Calculated properties

## gallium nitride (Ga₅N₄) in Pm
r²SCAN results
volume of the unit cell: 224.3 Å³
number of formula units Z: 2
volume per atom: 12.46 Å³

## B₇N₄As₃ in I-4m2
GFN1-xTB (tight binding) results
unit cell volume: 246.1 Å³
number of atoms in the cell: 28

## CaAcTeI₃ in P2₁/m
r²SCAN+rVV10 results
unit cell volume: 465.7 Å³
number of formula units Z: 2

## zinc disulfate in C2/c
r²SCAN results
unit cell volume: 506.4 Å³
number of atoms in the cell: 40
volume per atom: 12.66 Å³

## MgAg5Ga3 in R-3c
PBE results
cell volume (hexagonal axes, Z = 6): 965.5 Å³

## Ag₃SbSe₂S₂ in C2
r²SCAN+rVV10 results
unit cell volume: 389.4 Å³
number of atoms in the cell: 16
volume per atom: 24.34 Å³

## Cm₃O₂Cl₅ in P2₁/m
r²SCAN+rVV10 results
unit cell volume (20 atoms): 406.4 Å³
volume per atom: 20.32 Å³

## intermetallic Sr₈Pd₂Pt in C2/m
r²SCAN results
volume of the conventional unit cell: 891.2 Å³
number of atoms in the cell: 22
volume per atom: 40.51 Å³

## cesium indium fluoride (Cs₂InF₅) in P4/mmm
PBEsol results
unit cell volume: 184.7 Å³
number of atoms in the cell: 8

## magnesium nickel aluminum oxide (MgNi₇Al₁₆O₃₂) in Cm
r²SCAN+U results
unit cell volume: 1058 Å³
number of formula units Z: 2

## niobium aluminum antimonide (Nb₂AlSb₃) in P-4m2
MACE-MPA-0 (machine-learned potential) results
cell volume: 122.7 Å³
number of formula units Z: 1

## Ca2Rh3P in R-3m
HSE06 results
conventional cell volume (hexagonal axes): 299.1 Å³
number of formula units Z: 3
volume per atom: 16.62 Å³

## Ti3TaC2N2 in R-3m
r²SCAN+rVV10 results
unit cell volume (hexagonal axes): 240.5 Å³
number of formula units Z: 3

## Sn2LaTaO6 in R-3
r²SCAN results
unit cell volume (hexagonal axes): 460.9 Å³
number of formula units Z: 3

## Pt2CuB2 in I4/mmm
r²SCAN results
cell volume (Z = 2): 114.9 Å³

## Cd3HgMg4S2Se6 in Cm
PET-OMAD-S (machine-learned potential) results
unit cell volume: 842.3 Å³
number of formula units Z: 2